Computed values

Task: estimate the r2SCAN+rVV10 result for RbAg₂CuTe₂ in #12.
Answer: rubidium electric field gradient (V_zz) 1.78 ×10²¹ V/m², Rb quadrupolar asymmetry parameter η_Q 0.99, magnitude of C_Q(Rb) 5.74 MHz, highest nuclear quadrupole resonance frequency of rubidium 3.30 MHz, copper electric field gradient (V_zz) 6.60 ×10²¹ V/m² and Cu quadrupolar asymmetry parameter η_Q 0.26

Q: What does SCAN+rVV10 give for Rh3Sn in P63/mmc (remark: doubtful: it includes the strain energy of another functional's geometry)?
A: The enthalpy of formation is -0.25 eV atom⁻¹.

Q: What does DFT-r2SCAN give for Ta₅Cr₄Mn in #123?
A: The Im ε_inter at ħω = 0.5 eV is 42, the Im ε_inter at ħω = 0.75 eV is 43, the Im ε_inter at ħω = 1 eV is 38, the Im ε_inter at ħω = 1.25 eV is 23, the Im ε_inter at ħω = 1.5 eV is 20 and the Im ε_inter at ħω = 2 eV is 23.

Q: What does DFT-r2SCAN give for Pt₅Zn₂Ga in #55?
A: The N_5d(E_F) of Pt in states/(eV·Pt atom) is 0.47, the N_3d(E_F) of Zn in states/(eV·Zn atom) is 0.011, the N_4s(E_F) of Ga in states/(eV·Ga atom) is 0.035 and the N_4p(E_F) of Ga in states/(eV·Ga atom) is 0.27.

Task: estimate the r2SCAN + spin-orbit coupling result for electrons in thenardite (Na2SO4) in Fddd.
Answer: Seebeck coefficient S at T = 900 K and doping concentration 1e+18 cm⁻³ -554 μV/K, Seebeck coefficient S at T = 900 K and doping concentration 1e+19 cm⁻³ -357 μV/K and Seebeck coefficient S at T = 900 K and doping concentration 1e+20 cm⁻³ -172 μV/K

Q: What does DFT-r2SCAN give for TaW₂Mo in #71?
A: The bandwidth of hyperbolic dispersion is 0.00 eV and the mean imaginary part of the interband dielectric function from 800 to 2500 nm is 33.

Task: estimate the DFT-r2SCAN result for RuPdAs in F-43m.
Answer: free-carrier plasma energy without interband screening 5.74 eV, energy of the lowest-lying plasmon 12.74 eV, Q_LSP (−ε′/ε″) at 633 nm 0.26, fraction of incident sunlight absorbed by an opaque specimen 42 %, daylight transmittance of a 10 nm film 32 % and mean imaginary part of the interband dielectric function from 800 to 2500 nm 23

Q: What does DFT-HSE06 give for the CsFe₃(SeO₃)₂F₆(10-12) surface in #164 (F-terminated, with O beneath, from the bulk band edges)?
A: The surface electron affinity is 4.89 eV.

Q: What does r2SCAN with HSE06 band edges give for O vacancy in BaGeTeO6 in P312 (in the growth that favours it most) (remark: further charges may be stable)?
A: The ΔH_f (E_F = E_VBM + E_g/2) is 1.51 eV.

Q: What does r2SCAN with HSE06 band edges give for substitutional Se on the As site in B₆As in #166 (optimal growth conditions for forming the defect) (remark: further charges may be stable)?
A: The defect formation energy at the valence band maximum (q = +1) is -1.47 eV, the defect formation energy at the valence band maximum (q = 0) is 0.84 eV and the defect formation energy at the valence band maximum (q = -1) is 4.48 eV.

Task: estimate the PET-OMat-S (machine-learned potential) result for Ir₃PtCoNi in #7 (superlattice period 2 + 2).
Answer: average volume per atom 13.8 A^3/atom

Task: estimate the DFT-r2SCAN result for rutile SnO2 in P42/mnm.
Answer: directionally averaged hole effective mass (harmonic mean) 1.426 m0

Q: What does r2SCAN shifted to the HSE06 gap give for Sr3CaRe2N6 in P-3m1?
A: The refractive index at 589 nm (E ⊥ c) is 2.41 and the refractive index n_c at 589 nm is 2.29.

Q: What does r2SCAN+U shifted to the HSE06 gap give for Ac₂NiSnO₆ in #14?
A: The threshold energy for direct absorption of 1 per micrometer is 4.81 eV, the calculated energy difference ΔE (absorption onset minus band gap) is 0.47 eV, the threshold energy for direct absorption of 10 per micrometer is 5.33 eV, the absorption coefficient at 589 nm from direct transitions is 0.00 per μm and the maximum theoretical PV efficiency for a 0.5-micrometer-thick absorber (direct absorption only) is 0.0 %.

Q: What does PBEsol+DMFT at 600 K with U = 6.5 eV, paramagnetic give for CaTi₂O₄ in #63 (u: 6.5, double counting: following, bands: pbesol, kelvin: 600)?
A: The gap in the paramagnetic DMFT spectral function is 0.0 eV, the DFT+DMFT mass enhancement factor is 3.08, the DMFT-calculated electronic heat capacity coefficient per f.u. is 35.1 mJ/(mol K²), the largest persistent on-site moment along one axis in the paramagnetic DMFT solution is 0.60 μ_B and the largest instantaneous local magnetic moment along one axis from DMFT is 1.32 μ_B.

Q: What does r2SCAN+U shifted to the HSE06 gap give for SrTi₄O₈ in #2?
A: The n(0) is 2.05, the electronic dielectric constant is 4.19, the refractive index at a wavelength of 589 nm is 2.13, the long-wavelength birefringence is 0.395, the Δn(589 nm) is 0.652 and the threshold energy for direct absorption of 1 per micrometer is 1.72 eV.

Task: estimate the DFT-r2SCAN result for BaYF₅ in #15.
Answer: enthalpy of formation -4.38 eV atom⁻¹

Task: estimate the DFT-r2SCAN result for Fe₆Ge₂N in #123.
Answer: Fe–N nearest-neighbor distance 1.91 Å, shortest Fe–Fe bond length 2.51 Å and Fe–Ge nearest-neighbor distance 2.57 Å

Task: estimate the DFT-r2SCAN result for Ti3Ni2Ru in P4/mmm.
Answer: titanium 3d occupation number per atom 2.9, mean energy of the filled titanium 3d states measured from the Fermi level -2.39 eV, nickel 3d occupation number per atom 8.8, mean energy of the filled nickel 3d states measured from the Fermi level -2.53 eV, ruthenium 4d occupation number per atom 7.4 and mean energy of the filled ruthenium 4d states measured from the Fermi level -3.14 eV

Q: What does Meep, on r2SCAN+U with the gap of HSE06 give for Sr₂Mn₂O₅ in #55?
A: The wire-grid polarizer extinction ratio at 365 nm is 4.1 dB and the wire grid polarizer transmission (365 nm) is 89 %.

Task: estimate the mBEEF result for MgPtPdGa in #47.
Answer: enthalpy of formation -0.85 eV atom⁻¹

Task: estimate the DD-RSH-CAM result for substitutional N on the Te site in Cu₂ZnSiTeS₃ in #8.
Answer: (0/-) charge transition level above the VBM 0.11 eV and (0/-) charge transition level below the CBM 2.05 eV

Task: estimate the r2SCAN+DMFT at 600 K with a fixed double counting, paramagnetic, with an assumed rate for phonons result for ZrCoSi in #62 (remark: with mostly assumed scattering).
Answer: DMFT-calculated specific electrical resistance at 600 K 111 micro-ohm cm and thermoelectric power calculated within DMFT at 600 K 6.8 μV/K

Task: estimate the DFT-r2SCAN result for RbCr₃S₃ in #176.
Answer: E(VB) − E(VB−1) in the spin channel of the valence-band maximum 0.00 eV

Task: estimate the DFT-r2SCAN result for TmHO in #216.
Answer: average Bader volume per Tm atom 12.6 Å^3, average Bader volume per O atom 13.9 Å^3 and average Bader volume per H atom 7.9 Å^3

Task: estimate the r2SCAN shifted to the HSE06 gap result for LiSbSeS in #9.
Answer: calculated energy difference ΔE (absorption onset minus band gap) 0.02 eV, threshold energy for direct absorption of 10 per micrometer 0.77 eV, absorption coefficient at 589 nm from direct transitions 55 per μm and maximum theoretical PV efficiency for a 0.5-micrometer-thick absorber (direct absorption only) 5.3 %

Task: estimate the the study of adsorption in BEEF-vdW (on RPBE's structures) result for the TaMoN(001) surface in #129.
Answer: standard deviation σ_BEEF of the binding energy of adsorbed CO 0.13 eV

Q: What does DFT-r2SCAN give for MgPdIn₅ in #123?
A: The worst-axis resistivity scaling figure of merit ρ_0 × λ is 12.5 ×10⁻¹⁶ Ω m².

Task: estimate the DFT-r2SCAN result for ScP2O7 in P21.
Answer: 11 component of the elastic stiffness tensor in Voigt notation 111 GPa, 12 component of the elastic stiffness tensor in Voigt notation 55.0 GPa, 13 component of the elastic stiffness tensor in Voigt notation 43.3 GPa, 22 component of the elastic stiffness tensor in Voigt notation 87.9 GPa, 23 component of the elastic stiffness tensor in Voigt notation 51.9 GPa and 33 component of the elastic stiffness tensor in Voigt notation 64.9 GPa

Q: What does HSE06 + spin-orbit coupling give for Cd₂GeAs₄ in #62?
A: The S_undoped(600 K) with DOS scattering is -437 μV/K and the S_undoped(900 K) with DOS scattering is -257 μV/K.

Task: estimate the DFT-r2SCAN result for Mg₂AgInTe₄ in #121.
Answer: average volume per atom 34.0 A^3/atom

Q: What does r2SCAN+U+rVV10 give for GdTi₁₆Ge₁₅O₄₇N in #1?
A: The enthalpy of formation is -2.47 eV atom⁻¹.